DFT results

At the r2SCAN level, ordered ZnSe0.5S0.5 (P3m1, #156) (at 300 K) shows a κ_lat of 18 W/(m·K), a monoisotopic lattice thermal conductivity of 19 W/(m·K), a lattice thermal conductivity κ_L for 100 nm grains of 6.7 W/(m·K), a lattice thermal diffusivity (D_lat) of 9.7 mm²/s, an isochoric heat capacity per unit volume of 1.82 MJ/(m³ K) and a heat-capacity-weighted anharmonic phonon linewidth as a percentage of frequency of 1.6.
At the r2SCAN+rVV10 level, CaLa2Bi3 (Immm) shows a single-crystal elastic constant C44 of 7.1 GPa, a single-crystal elastic constant C55 of 43.2 GPa and a single-crystal elastic constant C66 of 7.5 GPa.
At the r2SCAN+rVV10 shifted to the HSE06 gap level, K2BaZn2Se4 (C2/m) shows a static refractive index n(0) of 2.14, an electronic contribution to the dielectric constant of 4.58, an optical constant n at 589 nm of 2.26, a double refraction at long wavelengths of 0.057, a birefringence at 589 nm of 0.061 and an energy at which direct absorption first reaches 1 per micrometre of 2.84 eV.
At the r2SCAN level, Ag4Mg3Sc (P4/mmm, #123) shows a B_0 of 74 GPa.
According to r2SCAN, SnPd4SrAs2 (P4/mmm, #123) has a V_zz at the As nucleus of 14.5 ×10²¹ V/m², a (V_xx − V_yy)/V_zz at the As site of 0.00, an unsigned quadrupole coupling constant (QCC) of As of 109 MHz and a highest pure quadrupole resonance frequency of arsenic of 54.7 MHz.
According to r2SCAN, Sr3VO6 (P-1) has a B_0 of 94 GPa.
According to r2SCAN, Bi4CrTi10Sb (I422, #97) has a Ti 3d partial density of states at the Fermi level per eV per Ti atom of 1.07, a Cr 3d partial density of states at the Fermi level per eV per Cr atom of 0.62, a Bi 6s partial density of states at the Fermi level per eV per Bi atom of 0.007, a Bi 6p partial density of states at the Fermi level per eV per Bi atom of 0.076, a Sb 5s partial density of states at the Fermi level per eV per Sb atom of 0.010 and a Sb 5p partial density of states at the Fermi level per eV per Sb atom of 0.071.
According to r2SCAN+rVV10, ordered Ba0.25Sr0.75S (P4/mmm, #123) (at 300 K) has a force from third-order IFCs as % of that from second-order IFCs at classical thermal displacements of 18, a percentage contribution of four-phonon processes to the scattering of heat-carrying phonons of 7 and a wave-like tunneling share of κ_L in percent of 2.